According to r2SCAN, Ba2Pd6SiAs in R-3m has a Fermi-level density of states of 0.42 per eV per atom.
At the r2SCAN level, WMo15 in No. 65 shows a Fermi-level density of states of 0.53 per eV per atom.
At the r2SCAN level, SrMgSn6 in No. 38 shows a Fermi-level density of states of 0.42 per eV per atom.
At the r2SCAN level, ScNi2Ga in Fm-3m shows a Fermi-level density of states of 0.57 per eV per atom.
According to r2SCAN, Mg4Pt7Ga6 in No. 229 has a Fermi-level density of states of 0.34 per eV per atom.
At the r2SCAN level, BaPtIn2Ge in I4mm shows a Fermi-level density of states of 0.42 per eV per atom.
According to r2SCAN, BaScPt2Zn in I-4m2 has a Fermi-level density of states of 0.55 per eV per atom.
According to r2SCAN, CuAl2-type Mo2B has a Fermi-level density of states of 0.66 per eV per atom.
At the r2SCAN level, Mg17CuZn11 in No. 8 shows a Fermi-level density of states of 0.32 per eV per atom.
At the r²SCAN+rVV10 level, Ba2BiSbTe5 in No. 36 shows a Fermi-level density of states of 0.077 per eV per atom.
According to r2SCAN, Sr3MgZn8 in No. 160 has a Fermi-level density of states of 0.47 per eV per atom.
At the r2SCAN level, Co4AlGe3 in R3 shows a Fermi-level density of states of 0.20 per eV per atom.
According to r2SCAN, Co3Zn22 in No. 12 has a Fermi-level density of states of 0.35 per eV per atom.
According to r2SCAN, Ru2SiB2 in No. 139 has a Fermi-level density of states of 0.17 per eV per atom.
At the r2SCAN level, Cu13CrGe3S16 in P-43n shows a Fermi-level density of states of 0.30 per eV per atom.
At the r2SCAN level, MnRuAs in No. 189 shows a Fermi-level density of states of 0.20 per eV per atom.
At the r2SCAN level, Mn2Fe21B6 in No. 225 shows a Fermi-level density of states of 0.69 per eV per atom.
According to r2SCAN, Hf3Zr3CuSb2 in P-62m has a Fermi-level density of states of 0.83 per eV per atom.
At the r2SCAN level, MgHf2Zr2 in No. 63 shows a Fermi-level density of states of 0.67 per eV per atom.
According to r2SCAN, LiTbCu2P2 in No. 164 has a Fermi-level density of states of 0.056 per eV per atom.
At the r2SCAN level, Sc2Co2Ge in No. 15 shows a Fermi-level density of states of 0.39 per eV per atom.
According to r2SCAN, Ca3Ga2Al3 in P63/mmc has a Fermi-level density of states of 0.34 per eV per atom.
According to r2SCAN, Fe2Co2NiIrAl2 in No. 115 has a Fermi-level density of states of 0.37 per eV per atom.
At the r2SCAN level, Mg4Ni2In3 in No. 12 shows a Fermi-level density of states of 0.29 per eV per atom.